{"formula": "orthorhombic La5PdSn2", "sg": "Pbam", "xc": "r²SCAN", "conventional cell volume (Z = 2) [Å³]": 520.8}
{"formula": "orthorhombic Zn3Sn3Sb6O16", "sg": "Pccm", "xc": "r²SCAN", "conventional cell volume [Å³]": 887.6, "number of atoms in the cell": 56}
{"formula": "trigonal ZrNb5C4", "sg": "P3m1", "xc": "LDA", "conventional cell volume (10 atoms) [Å³]": 133.8}
{"formula": "Ba2PbTiO6", "sg": "Fm-3m", "xc": "PET-OMAD-S (machine-learned potential)", "conventional cell volume (Z = 4) [Å³]": 562.1, "volume per atom [Å³]": 14.05}